First-principles data

Compound, Space group, Theory, Bulk elastic modulus [GPa], observed
BAl₃P₃As, #25, r²SCAN, 97, -
AuPd₂V, #123, HSE06, 178, -
BaMgF4, Cmc21, "r2SCANh, Reuss's bound, as under hydrostatic pressure", 58, "bulk modulus = 60.65 GPa (orthorhombic, 293 K, adiabatic, Hill average of single-crystal constants, ultrasonic pulse)"
CuSc₂Si, #38, r²SCAN, 95, -
In₄IrNiSr₂, #38, r²SCAN, 56, -
SnIn₅, #12, r²SCAN, 42, -
AlReSc, #74, r²SCAN, 158, -
AuNb, #67, r²SCAN, 166, -
PtPd₂Zr, #123, r²SCAN, 205, -
PdRh₂Ti₃, #123, r²SCAN, 181, -
Al₂MgGeN₄, #121, r²SCAN, 189, -
Ga₃Ni₈Fe, #123, r²SCAN, 197, -
W4Tc, R-3m, r²SCAN, 319, -
Ga₂Au₄AgLa, #166, r²SCAN, 96, -
chalcopyrite-type SnZnP₂, -, r²SCAN, 74, "bulk modulus = 69.4 GPa (chalcopyrite, 298 K)"
VNbGeC, #164, r²SCAN, 194, -